First-principles data

We ran r²SCAN+rVV10 on cubic HgPt3Al8 (Pm-3m) and found that its unit-cell volume (12 atoms) is 212.7 Å³. When 1T-PtTe2 is calculated with r²SCAN+rVV10, the unit-cell volume (Z = 1) is 75.18 Å³. When monoclinic Bi2Te3 (C2/m) is calculated with rev-vdW-DF2, the unit-cell volume (Z = 4) is 680.0 Å³. We ran SevenNet-0 (machine-learned potential) on orthorhombic Zr2CB (Pmma) and found that its unit-cell volume (Z = 2) is 111.3 Å³. We ran DFT (r2SCAN) on HoCu2Si2 (I4/mmm) and found that its unit-cell volume (10 atoms) is 153.8 Å³. We ran DFT (LDA) on C4H3N3 (Pc) and found that its unit-cell volume is 193.7 Å³, its number of atoms in the cell is 20 and its volume per atom is 9.684 Å³. When triclinic Ba16GaZr3O24 (P1) is calculated with r²SCAN0, the unit-cell volume (Z = 1) is 792.0 Å³. When RbKCdSi (Amm2) is calculated with PET-OMat-S (machine-learned potential), the unit-cell volume is 577.7 Å³, the number of formula units Z is 4 and the volume per atom is 36.10 Å³. We ran vdW-DF-cx on NbWTi2O8 (Immm) and found that its unit-cell volume (Z = 2) is 263.2 Å³ and its volume per atom is 10.97 Å³. We ran DFT (PBEsol) on orthorhombic Sn2SiGeO8 (Pmmm) and found that its unit-cell volume is 126.1 Å³ and its number of formula units Z is 1. We ran DFT (LDA) on tetragonal K2NaSbO4 (I-4) (remark: doubtful: it relaxed to a cell whose proportions differ from the given one's by over 8%) and found that its unit-cell volume is 269.8 Å³ and its number of atoms in the cell is 16. When monoclinic RbMnF4 (P21/c) is calculated with PBE+U, the unit-cell volume is 391.9 Å³ and the number of atoms in the cell is 24. When cubic Rb2SbCl6 (Fm-3m) is calculated with PET-OMat-S (machine-learned potential), the unit-cell volume (Z = 4) is 1151 Å³ and the volume per atom is 31.98 Å³. When trigonal GeHfCSn (P3m1) is calculated with MACE-MPA-0 (machine-learned potential), the unit-cell volume (Z = 1) is 78.97 Å³ and the volume per atom is 19.74 Å³. When orthorhombic Ba3SbI3 (Pmmm) is calculated with r²SCAN+rVV10, the unit-cell volume is 340.6 Å³ and the number of atoms in the cell is 7. When rhombohedral MgTi2O3 (R-3m) is calculated with DFT (r2SCAN), the unit-cell volume (hexagonal axes, 18 atoms) is 169.6 Å³.